First-principles data

* WRh3Al2 [P4/mmm]: HSE12s cell volume (6 atoms) 80.14 Å³
* AlIn₂N₂Sb [Cm]: r2SCAN cell volume (Z = 2) 224.3 Å³
* Ag₇Al₈INiTe₁₅ [P1]: HSEsol cell volume 936.0 Å³, number of atoms in the cell 32
* AlB₂Ga₂Sb₅ [R3m]: PET-MAD-S 1.6 (machine-learned potential) cell volume (hexagonal axes, 60 atoms) 1466 Å³
* Mg4CuIn [C2/c]: r2SCAN cell volume (24 atoms) 496.9 Å³, volume per atom 20.70 Å³
* SrAgAuSnSe4 [C2]: HSE06 cell volume (16 atoms) 459.0 Å³
* uranium titanium tantalum nitride (UTi₂Ta₂N₅) [R-3m]: r2SCAN cell volume (hexagonal axes) 325.2 Å³, number of formula units Z 3, volume per atom 10.84 Å³
* As₂In₅NP₂ [R3m]: PBE cell volume (hexagonal axes, 30 atoms) 764.8 Å³
* rubidium chromium vanadium chloride (RbCrVCl₆) [P312]: r2SCAN cell volume 252.7 Å³, number of formula units Z 1
* Cu6MgAl [Fm-3m]: WC cell volume 399.7 Å³, number of formula units Z 4, volume per atom 12.49 Å³
* hafnium titanium nitride (HfTi₂N₂) [Immm]: HSE06 cell volume (10 atoms) 122.0 Å³
* Mg₆RhPd₂ intermetallic [P-3m1]: r2SCAN cell volume (9 atoms) 154.0 Å³
* Pd₃In intermetallic [Pm-3m]: optB86b-vdW cell volume 64.10 Å³, number of formula units Z 1, volume per atom 16.02 Å³
* AsO₈VY₂ [I-4m2]: WC cell volume 317.0 Å³, number of atoms in the cell 24
* PtPdNi₂ intermetallic [C2/m]: PBEsol cell volume (8 atoms) 102.8 Å³
* H₃NP₂S₂ [P1]: PBE+D3 cell volume 254.4 Å³, number of atoms in the cell 16